Simulation summary

Q: What does r2SCAN+rVV10 give for Tl2ZrI8 in C2/m?
A: The I–I nearest-neighbor distance is 2.85 Å, the closest Zr–I contact distance is 2.86 Å and the closest Tl–I contact distance is 3.07 Å.